Computed values

Task: estimate the hybrid DFT (HSE06) result for KNpTe2 (space group R-3m).
Answer: calculated minimum direct band gap 1.73 eV

Q: What does hybrid DFT (HSE06) give for the (Mg<sub>Si</sub> + Cu<sub>i</sub>) complex in alpha-quartz SiO<sub>2</sub> (space group No. 154) (remark: Mg_Si–Cu_i(+1) can rearrange into a lower defect; Mg_Si–Cu_i(0) can rearrange into a lower defect; Mg_Si–Cu_i can rearrange into a lower defect)?
A: The (+1/0) donor level above the valence band is 1.17 eV and the (+1/0) donor level below the conduction band is 6.61 eV.

Q: What does DFT (r2SCAN) give for trigonal PdNi<sub>2</sub>Co<sub>15</sub> (space group No. 162)?
A: The G is 95 GPa and the Young's modulus of elasticity is 247 GPa.

Task: estimate the r²SCAN+rVV10 with HSE06 band edges result for cubic YSb(100) on half-Heusler YNiSb(100) (remark: this method failed a lab check: a barrier's change between two metals on one substrate).
Answer: n-type SBH 0.28 eV and p-type SBH 0.12 eV

Task: estimate the r²SCAN+rVV10 result for SrSiS3 (space group P21/c).
Answer: minimum Si–S interatomic distance 2.06 Å and minimum Sr–S interatomic distance 2.96 Å

Task: estimate the r²SCAN+SOC result for LiZn2GaCd (space group I-4m2).
Answer: formation energy per atom 0.02 eV/atom

Q: What does DFT (r2SCAN) give for chalcopyrite ZnSiP<sub>2</sub> (space group No. 122) (remark: signs depend on the cell's orientation)?
A: The piezoelectric polarisation per unit strain, e<sub>14</sub> is -0.01 C/m2 and the piezoelectric polarisation per unit strain, e<sub>36</sub> is -0.10 C/m2.

Q: What does r²SCAN+rVV10 give for orthorhombic PbNaCs<sub>2</sub>P<sub>2</sub> (space group No. 72)?
A: The volume is 32.5 Å³/atom.

Q: What does r²SCAN with HSE06 band edges give for a Mg<sub>i</sub> center in t-ZrO<sub>2</sub> (remark: further charges may be stable)?
A: The emission linewidth at 300 K for hole capture by the +1 charge state is 0.63 eV.

Task: estimate the DFT (r2SCAN) result for Sr3Ga2Si3 (space group Cmcm).
Answer: CIELAB lightness L* 71, CIELAB a* (+ red, − green) -1, b* value 0.00 and chroma C* 1

Q: What does DFT (r2SCAN) give for tetragonal Ga<sub>2</sub>Mg<sub>6</sub>La (space group No. 123)?
A: The G is 34.5 GPa, the Young's modulus of elasticity is 83.8 GPa, the negative ratio of transverse to axial strain is 0.22, the mass per unit volume is 3.44 g cm⁻³, the bulk modulus of elasticity is 48.9 GPa and the universal anisotropy index A^U is 0.44.

Q: What does r²SCAN+rVV10 give for Ge<sub>29</sub>Sb<sub>38</sub>Se<sub>33</sub> glass (at.%) (remark: a learned potential made the glass)?
A: The dens. is 5.33 g cm⁻³.

Q: What does r²SCAN+rVV10 shifted to the HSE06 gap give for monoclinic Zn<sub>3</sub>PCl<sub>3</sub> (space group No. 6)?
A: The static refractive index n(0) is 2.03, the clamped-ion dielectric permittivity ε(∞) is 4.12, the real part of the complex refractive index at 589 nm is 2.10, the long-wavelength birefringence is 0.039, the optical anisotropy Δn (589 nm) is 0.048 and the photon energy at which the direct absorption coefficient reaches 1 μm⁻¹ is 3.60 eV.

Task: estimate the DFT (r2SCAN) result for tetragonal Bi<sub>2</sub>TbO<sub>4</sub>Cl (space group No. 123).
Answer: electron DOS effective mass 0.30 m_e, effective density of states in the conduction band at 300 K 4.1e+18 per cm³, energy offset of the second conduction band from the first 2.29 eV, hole effective mass m<sub>h</sub>* 1.1 m_e, valence band DOS mass 2.1 m_e and VB effective density of states at 300 K 7.4e+19 per cm³

Q: What does r²SCAN+rVV10 give for orthorhombic U<sub>2</sub>Rb<sub>2</sub>S<sub>5</sub> (space group No. 64)?
A: The CBM effective mass is 10.00 m_e.

Task: estimate the r²SCAN+rVV10 result for rhombohedral Nb<sub>2</sub>AlScTe<sub>6</sub> (space group No. 166) (remark: without spin-orbit coupling).
Answer: calculated band gap E<sub>g</sub> 0.22 eV

Q: What does r²SCAN+rVV10 shifted to the HSE06 gap give for CdZnTeSe (space group R3m)?
A: The calculated onset energy in excess of the band gap E<sub>g</sub> is 0.09 eV, the photon energy at which the direct absorption coefficient reaches 10 μm⁻¹ is 3.13 eV, the direct optical absorption coefficient α at λ = 589 nm is 3.4 per μm and the ideal solar cell efficiency for a 0.5 μm thick absorber with direct absorption only is 26.3 %.

Q: What does DFT (r2SCAN) give for tetragonal AgBa<sub>2</sub>O<sub>2</sub>F<sub>2</sub> (space group No. 139)?
A: The reflectance at 450 nm is 5 %, the reflectance at 550 nm is 7 %, the reflectance at 633 nm is 20 % and the reflectance at 650 nm is 22 %.

Task: estimate the DFT (r2SCAN) result for Mg5Zn12Al2 (space group C2/m).
Answer: formation energy per atom -0.02 eV/atom

Task: estimate the DFT (r2SCAN) result for tetragonal Fe<sub>2</sub>Ba<sub>4</sub>S<sub>4</sub>I<sub>5</sub> (space group No. 87).
Answer: formation energy per atom -1.77 eV/atom

Task: estimate the r²SCAN with HSE06 band edges result for ScZn deposited on Si(001) (remark: this method failed its lab check).
Answer: n-type SBH 0.14 eV and p-type SBH 0.98 eV

Q: What does DFT (r2SCAN) give for monoclinic Ti<sub>4</sub>HfPb<sub>5</sub>O<sub>15</sub> (space group No. 8)?
A: The occupation n_6s per Pb atom is 1.8, the occupied Pb 6s band centre relative to the VBM is -5.62 eV, the occupation n_6p per Pb atom is 0.9, the occupied Pb 6p band centre relative to the VBM is -3.52 eV, the occupation n_5d per Hf atom is 1.8 and the occupied Hf 5d band centre relative to the VBM is -3.81 eV.

Q: What does MACE-MPA-0 (machine-learned potential) give for tetragonal InScY<sub>2</sub>N<sub>4</sub> (space group No. 123) (under biaxial strain of +3% in the (001) plane, other dimensions fixed)?
A: The lowest zone-centre optic mode frequency (negative when imaginary) is -193.2 1/cm.

Q: What does r²SCAN+SOC give for electrons in Cu2ZnTiS4 (space group I-42m) (remark: The undoped crystal's own electrons and holes change the coefficient by 10 μV/K or more up to 10¹⁸ per cm³ at 600 K and up to 10¹⁹ at 900 K, and the second set's often at heavier doping and lower temperature too. Those values hang on the gap, and on giving electrons and holes the same relaxation time. r2SCAN usually makes a gap too narrow. HSE06 gives these bands a gap of 1.64 eV)?
A: The (S²σ/τ)_max at T = 300 K subject to abs(S) ≥ 100 μV/K is 5.7 ×10¹⁰ W/(m K² s).